According to r2SCAN, ordered W0.5Mo0.5Ni3 [No. 25] has an energy above hull of 0.0 meV/atom, a cohesive energy of 5.25 eV/atom, a states at Fermi level of 0.68 per eV per atom, an unenhanced Sommerfeld coefficient of 6.36 mJ/(mol K²), a density of 11.35 g/cm³ and a formation energy with spin-orbit coupling of -0.059 eV/atom.

At the r²SCAN+U+rVV10 level, the cesium thallium copper chloride Cs2TlCu2Cl6 [No. 12] shows an energy above hull of 57 meV/atom, a states at Fermi level of 0.26 per eV per atom, an unenhanced Sommerfeld coefficient of 6.7 mJ/(mol K²), a density of 4.15 g/cm³ and a formation energy with spin-orbit coupling of -1.344 eV/atom.

According to r2SCAN, TaZn3Ga3 [R-3m] has an energy above hull of 0.0 meV/atom, a cohesive energy of 3.13 eV/atom, a states at Fermi level of 0.19 per eV per atom, an unenhanced Sommerfeld coefficient of 3.15 mJ/(mol K²), a density of 8.38 g/cm³ and a formation energy with spin-orbit coupling of -0.147 eV/atom.

According to r2SCAN, the hafnium zirconium oxide Hf3ZrO [No. 8] has an energy above hull of 59 meV/atom, a cohesive energy of 6.67 eV/atom, a states at Fermi level of 0.53 per eV per atom, an unenhanced Sommerfeld coefficient of 6.25 mJ/(mol K²), a density of 11.49 g/cm³ and a formation energy with spin-orbit coupling of -1.140 eV/atom.

According to r2SCAN, Y2Au6Si3 [P-62m] has an energy above hull of 0.0 meV/atom, a cohesive energy of 4.47 eV/atom, a states at Fermi level of 0.35 per eV per atom, an unenhanced Sommerfeld coefficient of 9.2 mJ/(mol K²), a density of 11.25 g/cm³ and a formation energy with spin-orbit coupling of -0.611 eV/atom.

At the r2SCAN level, the strontium magnesium cobalt germanide SrMgCo2Ge2 [No. 164] shows an energy above hull of 67 meV/atom, a cohesive energy of 3.76 eV/atom, a states at Fermi level of 0.50 per eV per atom, an unenhanced Sommerfeld coefficient of 7.02 mJ/(mol K²) and a density of 5.64 g/cm³.

According to r2SCAN, Pd3Au3Al intermetallic [No. 65] has an energy above hull of 92 meV/atom, a cohesive energy of 4.05 eV/atom, a states at Fermi level of 0.27 per eV per atom, an unenhanced Sommerfeld coefficient of 4.41 mJ/(mol K²), a density of 13.28 g/cm³ and a formation energy with spin-orbit coupling of -0.317 eV/atom.

According to r2SCAN, Ti2NbAu intermetallic [No. 123] has an energy above hull of 54 meV/atom, a cohesive energy of 5.08 eV/atom, a states at Fermi level of 1.00 per eV per atom, an unenhanced Sommerfeld coefficient of 9.44 mJ/(mol K²), a density of 9.42 g/cm³ and a formation energy with spin-orbit coupling of -0.299 eV/atom.

At the r2SCAN level, KEuPd4 intermetallic [No. 216] shows an energy above hull of 0.0 meV/atom, a cohesive energy of 3.67 eV/atom, a states at Fermi level of 1.19 per eV per atom, an unenhanced Sommerfeld coefficient of 16.80 mJ/(mol K²) and a density of 8.70 g/cm³.

At the r2SCAN level, Ni3P [P42/n] shows an energy above hull of 16 meV/atom, a cohesive energy of 4.76 eV/atom, a states at Fermi level of 0.57 per eV per atom, an unenhanced Sommerfeld coefficient of 5.32 mJ/(mol K²) and a density of 8.06 g/cm³. As measured, Ni3P (I-4) has a Sommerfeld coefficient of 5.76 mJ/(mol K²) (single crystal) and a density of 7.66 g/cm³ (X-ray).

At the r2SCAN level, Nb2Cu3Zn [P63/mmc] shows an energy above hull of 65 meV/atom, a cohesive energy of 4.35 eV/atom, a states at Fermi level of 0.73 per eV per atom, an unenhanced Sommerfeld coefficient of 10.26 mJ/(mol K²) and a density of 8.79 g/cm³.

According to r2SCAN, HfNbMo intermetallic [No. 74] has an energy above hull of 5 meV/atom, a cohesive energy of 6.23 eV/atom, a states at Fermi level of 0.92 per eV per atom, an unenhanced Sommerfeld coefficient of 6.54 mJ/(mol K²), a density of 10.81 g/cm³ and a formation energy with spin-orbit coupling of -0.094 eV/atom.